First-principles data

wurtzite ZnTe (space group P6₃mc, hexagonal); DFT (PBEsol); volume of the unit cell (Z = 2): 111.8 Å³
Ni₂GeCl₆ (space group Pnnm, orthorhombic); r2SCAN+U+rVV10; volume of the unit cell (Z = 2): 376.2 Å³; volume per atom: 20.90 Å³
LiBaB₉O₁₅ (space group R-3c, rhombohedral); BEEF-vdW; volume of the unit cell (hexagonal axes, Z = 6): 1860 Å³
WTiS3Te (space group P3m1); r2SCAN+D3(BJ); volume of the unit cell (Z = 1): 120.7 Å³; volume per atom: 20.11 Å³